Computed values

## K2BaIrO5 (space group Immm)
DFT (r2SCAN) results
mh* (∥ b): 2.4 m0
hole effective mass along [100]: 5.0 m0
c-axis hole effective mass: 47 m0

## B4CrZr (space group Cmmm, no. 65)
DFT (r2SCAN) results
electric field gradient Vzz at Zr: -2.37 ×10²¹ V/m²
electric field gradient asymmetry η at the zirconium nucleus: 0.38
unsigned quadrupole coupling constant (QCC) of Zr: 10.1 MHz
highest NQR transition frequency for Zr: 2.94 MHz
electric field gradient Vzz at Cr: 1.82 ×10²¹ V/m²
electric field gradient asymmetry η at the chromium nucleus: 0.64

## CuFO3V (space group P-1, no. 2)
DFT (r2SCAN) results
remark: without LO-TO splitting
top zone-centre optical mode: 982 cm⁻¹

## FSTb (space group P4/nmm, no. 129), S_F, under the most favorable growth conditions for the defect
r2SCAN with HSE06 band edges results
defect formation energy of the +1 charge state for EF at the valence band edge: 1.12 eV
defect formation energy of the 0 charge state for EF at the valence band edge: 2.00 eV
defect formation energy of the -1 charge state for EF at the valence band edge: 2.89 eV

## rock-salt BaTe (space group Fm-3m, no. 225)
r2SCAN+rVV10 results
F_vib including zero-point energy at 50 K: 13 meV/atom
F_vib including zero-point energy at 100 K: 4 meV/atom
F_vib including zero-point energy at 200 K: -29 meV/atom
F_vib including zero-point energy at 298 K: -75 meV/atom
F_vib including zero-point energy at 600 K: -261 meV/atom
F_vib including zero-point energy at 1000 K: -567 meV/atom

## Cs7Li4O16Ta4Tl (space group P1, no. 1)
r2SCANh results
remark: without LO-TO splitting
top zone-centre optical mode: 889 cm⁻¹

## PbCr2SeO8 (space group Cmmm)
r2SCAN+U results
remark: without scattering by spins
lattice thermal conductivity along the a axis at 300 K from the Boltzmann transport equation with r2SCAN+U: 14.77 W/m·K
b-axis lattice thermal conductivity κl at T = 300 K from Boltzmann transport theory at the r²SCAN+U level: 11.79 W/m·K
lattice thermal conductivity along the c axis at 300 K (BTE, r2SCAN+U): 17.82 W/m·K
largest eigenvalue of κ_lat (r2SCAN+U, phonon BTE, T = 300 K): 17.82 W/m·K
orientation-averaged κph at 300 K with all elements monoisotopic (Boltzmann transport, r2SCAN with a Hubbard U correction): 14.90 W/m·K

## Br6CsNaSn2 (space group R3, no. 146)
r2SCAN+rVV10 shifted to the HSE06 gap results
calculated onset energy in excess of the band gap Eg: 0.11 eV
direct optical absorption onset E_onset at 10 μm⁻¹: 2.94 eV
absorption coefficient at 589 nm from direct transitions: 0.00 per μm
ideal solar cell efficiency for a 0.5 μm thick absorber with direct absorption only: 13.0 %

## C24H28N4O4 (space group P-1, no. 2)
hybrid DFT (HSE06) results
calculated Eg (direct): 3.76 eV
calculated Eg (with SOC): 3.74 eV

## full-Heusler AlCo2Mn
HISS results
net magnetization: 1.89 μB/atom
expt.: saturation moment per atom 1.01 μB (bulk)

## Ga2NbRh (space group P4/mmm, no. 123)
DFT (r2SCAN) results
per-atom electron population of the occupied Nb(4d) states: 4.3
occupied Nb 4d band center relative to the Fermi level: -2.42 eV
per-atom electron population of the occupied Rh(4d) states: 8.4
occupied Rh 4d band center relative to the Fermi level: -3.04 eV
per-atom electron population of the occupied Ga(4s) states: 1.0
occupied Ga 4s band center relative to the Fermi level: -7.73 eV

## SrGe (space group Cmcm)
DFT (r2SCAN) results
maximum ρλ over the transport axes: 78.1 ×10⁻¹⁶ Ω m²

## HfCo3B2 (space group P6/mmm), (10-11) surface, no spin
DFT (r2SCAN) results
work function: 4.67 eV

## InAlGa2P4 (space group Pmm2)
PBEsol+D3(BJ) results
mean atomic volume: 21.2 Å^3/atom

## Er3Na3Te8Th (space group R-3m, no. 166)
r2SCAN+rVV10 results
in-plane (ab) hole effective mass: 0.45 m0
c-axis hole effective mass: 3.3 m0

## CoCrLiO4 (space group C2/c, no. 15)
r2SCAN+U shifted to the HSE06 gap results
calculated onset energy in excess of the band gap Eg: 0.20 eV
direct optical absorption onset E_onset at 10 μm⁻¹: 2.26 eV
absorption coefficient at 589 nm from direct transitions: 4.5 per μm
ideal solar cell efficiency for a 0.5 μm thick absorber with direct absorption only: 19.4 %